Simulation summary

1. Zr6C5O in #12: DFT-r2SCAN unit cell volume 310.2 Å³, number of atoms in the cell 24